Computed values

Q: What does GGA-PBEsol give for Ta2MoO8 (Cmm2)?
A: The electron effective mass is 0.64 m_e.

Q: What does HSE06 + spin-orbit coupling give for n-type carriers in F1 N1 Si1 (Pmn2_1, #31)?
A: The Seebeck coefficient at 300 K (doping 1e+18 per cm³) is -577 μV/K, the Seebeck coefficient at 300 K (doping 1e+19 per cm³) is -379 μV/K, the Seebeck coefficient at 300 K (doping 1e+20 per cm³) is -183 μV/K and the Seebeck coefficient at 300 K (doping 1e+21 per cm³) is -41 μV/K.

Task: estimate the r²SCAN+rVV10 result for La3 O1 Sn1 (C2/m, #12).
Answer: states at Fermi level with spin-orbit coupling 0.62 per eV per atom

Task: estimate the r²SCAN with HSE06 band edges result for Al3Hf in contact with a-Al2O3 (remark: a learned potential made the glass; doubtful).
Answer: hole barrier 4.73 eV

Q: What does GGA-PBEsol give for Au1 Br3 Cs4 (Cmmm, #65)?
A: The shear modulus (Hill average) is 5.41 GPa, the Young's modulus (Hill average) is 14.09 GPa, the Poisson's ratio (Hill average) is 0.301, the longitudinal speed of sound in a polycrystal is 2.093 km/s, the transverse speed of sound in a polycrystal is 1.116 km/s and the elastic Debye temperature is 103.4 K.

Task: estimate the r²SCAN result for titanium diphosphide (TiP2) (Pnma, #62).
Answer: resistivity at 300 K of a square wire 8 nm wide in r2SCAN, with any correction for spin-orbit coupling 65.7 μΩ cm, Drude lifetime of the electrons at 300 K in r2SCAN, with any correction for spin-orbit coupling 21.0 fs, phonon-limited resistivity at 77 K by Ziman's formula in r2SCAN, with any correction for spin-orbit coupling 3.67 μΩ cm, plasma energy in r2SCAN, with any correction for spin-orbit coupling 2.23 eV, rise of the phonon-limited resistivity with temperature at 300 K in r2SCAN, with any correction for spin-orbit coupling 0.416 % per K and ratio of the highest to the lowest resistivity by direction 2.45

Task: estimate the r²SCAN result for La4ON3 (Pm-3m).
Answer: shear modulus 71.9 GPa, Young's modulus 183 GPa, Poisson ratio 0.27, density 7.00 g/cm³, hydrostatic bulk modulus 134 GPa and universal anisotropy index 0.02

Task: estimate the r²SCAN result for Au1 Pd2 W1 (R-3m, #166).
Answer: states at Fermi level with spin-orbit coupling 0.86 per eV per atom